DFT results

Task: estimate the r2SCAN meta-GGA result for orthorhombic Ag2ZnSiS4 in Pmn2_1 (-2% equibiaxial strain in (001)).
Answer: longest distance from S to its first shell of neighbours 2.581 Å and strain normal to the (001) plane 1.616 %